Computed values

Pt5Ni2 (space group I4/mmm), uniaxially strained by +1% along [110] by PBEsol+DMFT => Sommerfeld constant 40.964 mJ/(mol K²)
Pb2TiNbO6 (space group P4/mmm), +2% isotropic strain within the (001) plane by PBEsol+DMFT => Sommerfeld constant 8.86 mJ/(mol K²)
Sc3ZnO (space group Pm-3m) by r2SCAN, harmonic, at constant volume => harmonic heat capacity at 298 K by r2SCAN 109.0 J/(mol K)
Rb3BiU3Se8 (space group R-3m) by r2SCAN+rVV10 => formation energy relative to the convex hull 7 meV per atom, crystal binding energy relative to isolated atoms 4.41 eV per atom, density of states at the Fermi energy 0.23 per eV per atom, unenhanced Sommerfeld coefficient γ 8.2 mJ/(mol K²), theoretical density 6.02 g/cc, E_form (SOC) -1.402 eV per atom
Mg3In4Al (space group I4/mmm) by r2SCAN => formation energy relative to the convex hull 59 meV per atom, crystal binding energy relative to isolated atoms 2.34 eV per atom, density of states at the Fermi energy 0.39 per eV per atom, unenhanced Sommerfeld coefficient γ 7.28 mJ/(mol K²), theoretical density 5.21 g/cc
TiSnS4 (space group P21/c) by PBEsol+DMFT => Sommerfeld constant 2.670 mJ/(mol K²)
WO2 (space group Fm-3m) by r2SCAN+U => constant-volume heat capacity (Cv, 50 K) 5.1 J/(mol K), constant-volume heat capacity (Cv, 100 K) 17.4 J/(mol K), constant-volume heat capacity (Cv, 200 K) 39.0 J/(mol K), constant-volume heat capacity (Cv, 298 K) 52.8 J/(mol K), constant-volume heat capacity (Cv, 600 K) 68.1 J/(mol K), constant-volume heat capacity (Cv, 1000 K) 72.3 J/(mol K) [lab value: WO2 (P21/c): heat capacity = 56.1 J/(mol K) (298 K)]
Ir2Cu2Ni (space group R-3m) by PBEsol+DMFT => Sommerfeld constant 14.345 mJ/(mol K²)